LaAgGa2Al [Imm2, No. 44] by DFT (PBEsol) -> volume of the unit cell (10 atoms) 201.5 Å³
Be2Cd2SeTe3 [Amm2, No. 38] by r2SCAN+SOC -> volume of the unit cell 431.2 Å³, number of atoms in the cell 16